Simulation summary

Within r2SCAN with HSE06 band edges, a H interstitial defect (H_i) in Sr2Zn2As3 (space group C2/m) (growth conditions giving the lowest defect formation energy) is found to have a formation energy at the VBM for charge state +1 of 1.22 eV and a formation energy at the VBM for charge state -1 of 1.66 eV.